{"compound": "Sr3Mg4Ga4", "space_group": "Immm", "method": "r2SCAN", "ρλ product along the least favorable axis [×10⁻¹⁶ Ω m²]": 52.0}
{"compound": "Ru2Rh6Pt", "space_group": "C2/m", "method": "r2SCAN", "ρλ product along the least favorable axis [×10⁻¹⁶ Ω m²]": 6.77}
{"compound": "Ca2TiRuO6", "space_group": "P2_1/c", "method": "r2SCAN", "ρλ product along the least favorable axis [×10⁻¹⁶ Ω m²]": 32.8, "spin polarization of the current [%]": -100}
{"compound": "MnCo2InC", "space_group": "P4/mmm", "method": "r2SCAN", "ρλ product along the least favorable axis [×10⁻¹⁶ Ω m²]": 44.7}
{"compound": "YCoSn", "space_group": "C2/m", "method": "r2SCAN", "ρλ product along the least favorable axis [×10⁻¹⁶ Ω m²]": 28.5}
{"compound": "NiIr2Ga3", "space_group": "P4/mmm", "method": "r2SCAN", "ρλ product along the least favorable axis [×10⁻¹⁶ Ω m²]": 14.9}
{"compound": "Pd3BiP", "space_group": "Pnma", "method": "r2SCAN", "ρλ product along the least favorable axis [×10⁻¹⁶ Ω m²]": 20.9}
{"compound": "Y2Cu3ZnGe4", "space_group": "P-4m2", "method": "r2SCAN", "ρλ product along the least favorable axis [×10⁻¹⁶ Ω m²]": 46.5}
{"compound": "Sc4Ta2Ga3N3", "space_group": "C2/c", "method": "r2SCAN", "ρλ product along the least favorable axis [×10⁻¹⁶ Ω m²]": 109}
{"compound": "Mo3MnB4", "space_group": "Pmm2", "method": "r2SCAN", "ρλ product along the least favorable axis [×10⁻¹⁶ Ω m²]": 17.1, "spin polarization of the current [%]": -14}
{"compound": "MnAs4", "space_group": "C2/m", "method": "r2SCAN", "ρλ product along the least favorable axis [×10⁻¹⁶ Ω m²]": 126}
{"compound": "Y3Co2In3", "space_group": "C2/m", "method": "r2SCAN", "ρλ product along the least favorable axis [×10⁻¹⁶ Ω m²]": 57.2}
{"compound": "Ti8CN2", "space_group": "C2/m", "method": "r2SCAN", "ρλ product along the least favorable axis [×10⁻¹⁶ Ω m²]": 28.7}
{"compound": "Y2SeS", "space_group": "R-3m", "method": "r2SCAN", "ρλ product along the least favorable axis [×10⁻¹⁶ Ω m²]": 40.5}
{"compound": "InSnSb", "space_group": "R3m", "method": "r²SCAN+rVV10", "ρλ product along the least favorable axis [×10⁻¹⁶ Ω m²]": 17.9}
{"compound": "NbRhIr4", "space_group": "Cmmm", "method": "r2SCAN", "ρλ product along the least favorable axis [×10⁻¹⁶ Ω m²]": 14.8}